AlGaScN3 (I4mm, no. 107) | hybrid DFT (HSE06) | cell volume V: 117.3 Å³ | number of formula units Z: 2
NpNa2F8 (I4/mmm, no. 139) | DFT (r2SCAN) | cell volume V: 314.6 Å³ | number of formula units Z: 2 | volume per atom: 14.30 Å³